compound & space group & functional & result \\
\hline
Pd7BiSb2 & No. 139 & DFT-r2SCAN & mean Pd Bader volume 18.3 Å³; mean Bi Bader volume 19.4 Å³; mean Sb Bader volume 18.9 Å³ \\
Pd3Ag & No. 221 & DFT-r2SCAN & mean Pd Bader volume 15.7 Å³; mean Ag Bader volume 14.8 Å³ \\
Tm4RhIn & No. 216 & DFT-r2SCAN & mean Tm Bader volume 21.1 Å³; mean Rh Bader volume 31.8 Å³; mean In Bader volume 33.8 Å³ \\
RbLiUBr5 & No. 15 & r2SCAN+U & mean Rb Bader volume 30.9 Å³; mean Li Bader volume 4.0 Å³; mean U Bader volume 22.9 Å³; mean Br Bader volume 45.6 Å³ \\
HfAu4Ga & Cmmm & DFT-r2SCAN & mean Hf Bader volume 12.6 Å³; mean Au Bader volume 20.0 Å³; mean Ga Bader volume 13.2 Å³ \\
La2Ru4Ge3P & No. 99 & DFT-r2SCAN & mean La Bader volume 21.0 Å³; mean Ru Bader volume 18.2 Å³; mean Ge Bader volume 17.2 Å³; mean P Bader volume 17.2 Å³ \\
Co6NiP4 & No. 187 & DFT-r2SCAN & mean Co Bader volume 9.5 Å³; mean Ni Bader volume 10.8 Å³; mean P Bader volume 12.5 Å³ \\
Rb3Mn2PaO8 & C2 & r2SCAN+U & mean Rb Bader volume 25.5 Å³; mean Mn Bader volume 9.1 Å³; mean Pa Bader volume 15.6 Å³; mean O Bader volume 17.0 Å³ \\
Ti2MoMn3 & No. 123 & DFT-r2SCAN & mean Ti Bader volume 9.8 Å³; mean Mo Bader volume 14.9 Å³; mean Mn Bader volume 14.7 Å³ \\
Bi3Ga5O12 & Ia-3d & DFT-r2SCAN & mean Bi Bader volume 16.5 Å³; mean Ga Bader volume 8.2 Å³; mean O Bader volume 13.0 Å³ \\
C8H14O10S2 & No. 4 & r2SCAN+rVV10 & mean C Bader volume 7.4 Å³; mean H Bader volume 5.3 Å³; mean O Bader volume 16.2 Å³; mean S Bader volume 5.6 Å³ \\
Cs4TlF5 & I4 & DFT-r2SCAN & mean Cs Bader volume 35.4 Å³; mean Tl Bader volume 31.5 Å³; mean F Bader volume 17.5 Å³ \\
Bi2CoTiO6 & No. 6 & r2SCAN+U & mean Bi Bader volume 19.7 Å³; mean Co Bader volume 10.2 Å³; mean Ti Bader volume 7.5 Å³; mean O Bader volume 13.6 Å³ \\
CsCr3O8 & No. 62 & r2SCAN+U & mean Cs Bader volume 35.5 Å³; mean Cr Bader volume 7.3 Å³; mean O Bader volume 16.0 Å³ \\
SrCa3La2Sb2O12 & No. 1 & DFT-r2SCAN & mean Sr Bader volume 16.4 Å³; mean Ca Bader volume 11.5 Å³; mean La Bader volume 18.5 Å³; mean Sb Bader volume 8.8 Å³; mean O Bader volume 14.3 Å³ \\
C16H22N4NiO10S2 & No. 2 & r2SCAN+rVV10 & mean N Bader volume 13.6 Å³; mean H Bader volume 4.2 Å³; mean Ni Bader volume 9.1 Å³; mean C Bader volume 10.6 Å³; mean O Bader volume 17.3 Å³; mean S Bader volume 5.1 Å³ \\
K3Sc3NpS8 & No. 166 & r2SCAN+rVV10 & mean K Bader volume 20.9 Å³; mean Sc Bader volume 10.2 Å³; mean Np Bader volume 18.7 Å³; mean S Bader volume 31.7 Å³ \\
Zr4InAlN2 & No. 187 & DFT-r2SCAN & mean Zr Bader volume 14.8 Å³; mean In Bader volume 27.1 Å³; mean Al Bader volume 24.2 Å³; mean N Bader volume 12.5 Å³ \\
Zr3GeC & Cmcm & DFT-r2SCAN & mean Zr Bader volume 15.6 Å³; mean Ge Bader volume 25.7 Å³; mean C Bader volume 15.1 Å³ \\
LiOsWO6 & P42nm & DFT-r2SCAN & mean Li Bader volume 3.0 Å³; mean Os Bader volume 10.5 Å³; mean W Bader volume 8.8 Å³; mean O Bader volume 12.6 Å³ \\
ReOF4 & No. 15 & r2SCAN+rVV10 & mean Re Bader volume 9.8 Å³; mean O Bader volume 15.7 Å³; mean F Bader volume 13.9 Å³ \\
TiNb2B6 & P6/mmm & DFT-r2SCAN & mean Ti Bader volume 8.4 Å³; mean Nb Bader volume 11.3 Å³; mean B Bader volume 8.3 Å³ \\
Sc2Zn16Al & No. 160 & DFT-r2SCAN & mean Sc Bader volume 12.9 Å³; mean Zn Bader volume 15.3 Å³; mean Al Bader volume 13.7 Å³ \\
CsBa2Cl5 & No. 14 & r2SCAN+rVV10 & mean Cs Bader volume 37.2 Å³; mean Ba Bader volume 26.2 Å³; mean Cl Bader volume 33.5 Å³ \\